Calculated properties

Calculations on HfZrO4 (space group P21/c) with DFT-PBE yield a volume of the conventional unit cell of 155.4 Å³ and a number of atoms in the cell of 12.

Calculations on Y2Au2MgSn (space group P3m1) with revPBE yield a volume of the conventional unit cell of 146.5 Å³, a number of formula units Z of 1 and a volume per atom of 24.42 Å³.